formula	symmetry	system	functional	result
alpha-sodium vanadium trioxide	-	T/K = 300	r²SCAN	volumetric heat capacity at constant volume 2.26 MJ/(m³ K)
monoclinic CoP2O6 (cobalt(II) metaphosphate)	C2/c	T/K = 600	r²SCAN+U	volumetric heat capacity at constant volume 2.95 MJ/(m³ K)
rhombohedral B12ClCs3H12	R-3m	T/K = 300	r²SCAN	volumetric heat capacity at constant volume 1.35 MJ/(m³ K); anharmonic phonon linewidth as a percentage of phonon frequency (weighted by heat capacity) 3.2
MgCN2	R-3m	at 600 K	r²SCAN	volumetric heat capacity at constant volume 3.14 MJ/(m³ K)
ziesite (copper divanadate)	-	T/K = 300	r²SCAN	volumetric heat capacity at constant volume 2.31 MJ/(m³ K)
dwornikite (NiSO4·H2O)	-	T/K = 300	r²SCAN+U	volumetric heat capacity at constant volume 2.42 MJ/(m³ K)